Computed values

Task: estimate the r2SCAN with HSE06 band edges result for aluminum-site erbium (ErAl) in Al2(CN2)3 (space group R-3c, no. 167) (host decomposition products as atomic reservoirs).
Answer: formation energy with the Fermi level at midgap 0.56 eV

Q: What does r2SCAN with HSE06 band edges give for gallium-site silicon (SiGa) in beta-Ga2Se3 (lattice site 4a (0 0.09 0), growth environment most favourable for its incorporation) (remark: further charges may be stable)?
A: The formation energy with the Fermi level at midgap is 0.61 eV.

Task: estimate the r2SCAN+rVV10 with HSE06 band edges result for tin-site aluminum (AlSn) in Mg2SnSiAs4 (space group I-4, no. 82) (defect formation energy minimized over growth conditions).
Answer: formation energy with the Fermi level at midgap 0.31 eV

Q: What does r2SCAN with HSE06 band edges give for O vacancy in Sr6Pd5O15 (space group C2) (site 4c at 0.14 0.85 0.85, in equilibrium with the phases into which the crystal would decompose)?
A: The formation energy with the Fermi level at midgap is 0.54 eV.